First-principles data

When CrGaF$_{6}$ (R-3) is calculated with LDA+U, the hole mass (harmonic mean over directions) is 3.625 m_e and the largest spin moment on one atom is 2.779 μB.

When FeNb$_{2}$S$_{6}$ (Cm) (uniaxial strain ε = -1.6% along [010]) is calculated with r2SCAN+rVV10 (remark: doubtful), the hole mass (harmonic mean over directions) is 3.453 m_e.

When BaSb$_{2}$B$_{2}$O$_{7}$ (R32) is calculated with PBEsol+D3(BJ), the hole mass (harmonic mean over directions) is 1.068 m_e.

We ran GGA-PBEsol on GeO$_{2}$ (C2/m) (uniaxial strain ε = +0.5% along [001]) (remark: doubtful) and found that its hole mass (harmonic mean over directions) is 3.534 m_e.

We ran TASK on RbBiSe$_{2}$ (R-3m) (remark: doubtful) and found that its hole mass (harmonic mean over directions) is 0.886 m_e.

When LiSr4B3N6 (Im-3m) is calculated with GGA-PBEsol, the hole mass (harmonic mean over directions) is 0.727 m_e.

We ran r2SCAN+D3(BJ) on C8H2Cl4O4 (C2/m) (at 4.5 GPa) and found that its hole mass (harmonic mean over directions) is 2.377 m_e.

When double perovskite LiLa$_{2}$TaO$_{6}$ is calculated with r2SCAN+D3(BJ)-ATM (remark: doubtful), the hole mass (harmonic mean over directions) is 1.536 m_e.

We ran DFT-LDA on C$_{8}$H$_{8}$OS$_{2}$ (P-1) ((001) biaxial strain, ε = +0.5%) and found that its hole mass (harmonic mean over directions) is 4.050 m_e.

We ran r2SCAN meta-GGA on Y$_{2}$SnTe$_{4}$ (P-1) (P-1-ordered) (remark: doubtful) and found that its hole mass (harmonic mean over directions) is 0.553 m_e.

When Al$_{5}$GaP$_{5}$As (Pmm2) (applied [001]–[010] shear of +6.75%) is calculated with r2SCAN meta-GGA, the hole mass (harmonic mean over directions) is 0.339 m_e, the energy relative to the unstrained cell is 19.52 meV/atom and the shear stress is 4.438 GPa.

We ran r2SCAN+D3(BJ)-ATM on SnPt$_{2}$S$_{3}$Se$_{3}$ (P3m1) and found that its hole mass (harmonic mean over directions) is 1.393 m_e.

When Mg2SeI2 (P-3m1) is calculated with SCAN+rVV10, the hole mass (harmonic mean over directions) is 0.574 m_e.

When Ga4Al2AsP5 (Cm) is calculated with r2SCAN meta-GGA, the hole mass (harmonic mean over directions) is 0.319 m_e, the highest zone-centre vibration of the computed cell is 445.2 cm⁻¹ and the energy of mixing from Ga2AlP3 and Ga2AlAs3 in the Cmc21 structure is 5.610 meV/atom.

We ran GGA-PBEsol on SrWS$_{4}$ (I4$_{1}$/a) and found that its hole mass (harmonic mean over directions) is 1.280 m_e.

When LaHfBiO$_{6}$ (P312) is calculated with HSE12s (remark: doubtful), the hole mass (harmonic mean over directions) is 1.929 m_e.

When monoclinic Ga2SSeTe (Cm) is calculated with r2SCAN meta-GGA, the hole mass (harmonic mean over directions) is 0.674 m_e.

When CaZn2TeO6 (R3) is calculated with r2SCAN meta-GGA, the hole mass (harmonic mean over directions) is 3.458 m_e.

When Mg3Zn2Se5 (R-3m) is calculated with r2SCAN meta-GGA, the hole mass (harmonic mean over directions) is 0.599 m_e.

When H2Ca2O3 (P-3m1) (+1.6% uniaxial strain along [11-20]) is calculated with r2SCAN+rVV10 (remark: doubtful), the hole mass (harmonic mean over directions) is 1.522 m_e.

We ran TPSS on Rb2AsGeH (P21/m) and found that its hole mass (harmonic mean over directions) is 0.422 m_e.

When ZrW$_{2}$Se$_{8}$ (P-3m1) is calculated with GFN1-xTB (tight binding) (remark: doubtful), the hole mass (harmonic mean over directions) is 1.404 m_e.

When HfMo2O8 (P-3m1) is calculated with rVV10 (remark: doubtful: it relaxed to a cell whose proportions differ from the given one's by over 8%), the hole mass (harmonic mean over directions) is 2.909 m_e, the elastic constant C11 is 64.70 GPa, the elastic constant C12 is 124.3 GPa, the elastic constant C13 is 23.92 GPa, the elastic constant C33 is 13.16 GPa and the elastic constant C44 is -29.32 GPa.

When YAl$_{2}$ScO$_{6}$ (P1) is calculated with GGA-PBEsol (remark: doubtful), the hole mass (harmonic mean over directions) is 5.117 m_e.